Calculated properties

triclinic Cu<sub>5</sub>Au<sub>4</sub> (P-1) was studied in r²SCAN, where its mean Bader charge (Cu) equals 0.28 e and its mean Bader charge (Au) equals -0.34 e.
Within r²SCAN, tetragonal BaZnAl<sub>3</sub> (I4mm) is found to have a bulk modulus of 55 GPa.
HfAs2 (Pnma) was studied in r²SCAN, where its volume equals 18.8 Å³ per atom.
Within r2SCAN+U, trigonal TlSrPuBr<sub>6</sub> (P-31c) is found to have an other spins edge below the valence band top of 0.48 eV and an other spins edge above the conduction band bottom of 1.68 eV.